Simulation summary

Task: estimate the r2SCAN+rVV10 result for BaBiAuTe₃ [P2₁/m].
Answer: stiffness matrix element C44 16.7 GPa, stiffness matrix element C55 15.0 GPa, stiffness matrix element C66 33.6 GPa, stiffness matrix element C15 -3.0 GPa, stiffness matrix element C25 -0.8 GPa and stiffness matrix element C35 0.4 GPa

Q: What does r2SCAN+U give for Mn₂WO₅ [C2/c]?
A: The stiffness matrix element C11 is 202 GPa, the stiffness matrix element C12 is 117 GPa, the stiffness matrix element C13 is 116 GPa, the stiffness matrix element C22 is 197 GPa, the stiffness matrix element C23 is 105 GPa and the stiffness matrix element C33 is 267 GPa.

Task: estimate the DFT (r2SCAN) result for HfTa₅ [Cmmm].
Answer: stiffness matrix element C44 78.7 GPa, stiffness matrix element C55 67.6 GPa and stiffness matrix element C66 45.6 GPa

Q: What does DFT (r2SCAN) give for HfTi₂Ni₄As₄ [Pm]?
A: The stiffness matrix element C11 is 219 GPa, the stiffness matrix element C12 is 105 GPa, the stiffness matrix element C13 is 104 GPa, the stiffness matrix element C22 is 237 GPa, the stiffness matrix element C23 is 116 GPa and the stiffness matrix element C33 is 272 GPa.

Q: What does r2SCAN+rVV10 give for Y₆InAs₂Te₃ [C2/m]?
A: The stiffness matrix element C44 is 70.1 GPa, the stiffness matrix element C55 is 36.3 GPa, the stiffness matrix element C66 is 29.8 GPa, the stiffness matrix element C15 is 18.3 GPa, the stiffness matrix element C25 is -10.2 GPa and the stiffness matrix element C35 is -7.7 GPa.

Task: estimate the r2SCAN+U result for SrCrP₂O₇ [P2₁/c].
Answer: stiffness matrix element C44 30.7 GPa, stiffness matrix element C55 45.0 GPa, stiffness matrix element C66 40.0 GPa, stiffness matrix element C15 -12.4 GPa, stiffness matrix element C25 -7.1 GPa and stiffness matrix element C35 -9.8 GPa

Q: What does DFT (r2SCAN) give for BaFe₂As₂ [I4/mmm]?
A: The stiffness matrix element C11 is 119 GPa, the stiffness matrix element C12 is 26.0 GPa, the stiffness matrix element C13 is 41.6 GPa, the stiffness matrix element C33 is 87.8 GPa, the stiffness matrix element C44 is 35.5 GPa and the stiffness matrix element C66 is 41.7 GPa.

Task: estimate the r2SCAN+rVV10 result for Ba2MgSb2 [Cmc21].
Answer: stiffness matrix element C11 67.7 GPa, stiffness matrix element C12 21.7 GPa, stiffness matrix element C13 23.5 GPa, stiffness matrix element C22 51.6 GPa, stiffness matrix element C23 23.3 GPa and stiffness matrix element C33 41.6 GPa

Task: estimate the DFT (r2SCAN) result for Ga₅P₃Se₃ [Pmm2].
Answer: stiffness matrix element C11 135 GPa, stiffness matrix element C12 14.5 GPa, stiffness matrix element C13 39.4 GPa, stiffness matrix element C22 123 GPa, stiffness matrix element C23 38.1 GPa and stiffness matrix element C33 95.0 GPa

Q: What does DFT (r2SCAN) give for Mg₂TiNbN₄ [P2/m]?
A: The stiffness matrix element C44 is 131 GPa, the stiffness matrix element C55 is 129 GPa, the stiffness matrix element C66 is 194 GPa, the stiffness matrix element C15 is 8.1 GPa, the stiffness matrix element C25 is -7.3 GPa and the stiffness matrix element C35 is -1.7 GPa.

Q: What does DFT (r2SCAN) give for TaV₂W₃ [P4/mmm]?
A: The stiffness matrix element C11 is 370 GPa, the stiffness matrix element C12 is 197 GPa, the stiffness matrix element C13 is 199 GPa, the stiffness matrix element C33 is 377 GPa, the stiffness matrix element C44 is 46.1 GPa and the stiffness matrix element C66 is 50.0 GPa.

Q: What does r2SCAN+rVV10 give for RhPS₄ [P1̄]?
A: The stiffness matrix element C44 is 10.4 GPa, the stiffness matrix element C55 is 10.0 GPa, the stiffness matrix element C66 is 6.7 GPa, the stiffness matrix element C14 is 3.0 GPa, the stiffness matrix element C15 is 4.8 GPa and the stiffness matrix element C16 is 4.0 GPa.

Task: estimate the r2SCAN+rVV10 result for C₁₂H₁₂F₁₂ [P1̄].
Answer: stiffness matrix element C24 0.5 GPa, stiffness matrix element C25 1.7 GPa, stiffness matrix element C26 1.2 GPa, stiffness matrix element C34 5.3 GPa, stiffness matrix element C35 1.9 GPa and stiffness matrix element C36 6.6 GPa

Q: What does r2SCAN+U give for Sr₂NiPdO₅ [Cmc2₁]?
A: The stiffness matrix element C11 is 226 GPa, the stiffness matrix element C12 is 39.6 GPa, the stiffness matrix element C13 is 54.3 GPa, the stiffness matrix element C22 is 117 GPa, the stiffness matrix element C23 is 66.1 GPa and the stiffness matrix element C33 is 121 GPa.

Task: estimate the r2SCAN+U result for CaNiPdO4 [Imma] (remark: elastically unstable).
Answer: stiffness matrix element C11 182 GPa, stiffness matrix element C12 74.6 GPa, stiffness matrix element C13 146 GPa, stiffness matrix element C22 231 GPa, stiffness matrix element C23 135 GPa and stiffness matrix element C33 190 GPa

Q: What does r2SCAN+U give for Ba2MnCrO6 [C2/m]?
A: The stiffness matrix element C11 is 161 GPa, the stiffness matrix element C12 is 63.1 GPa, the stiffness matrix element C13 is 28.6 GPa, the stiffness matrix element C22 is 163 GPa, the stiffness matrix element C23 is 31.7 GPa and the stiffness matrix element C33 is 257 GPa.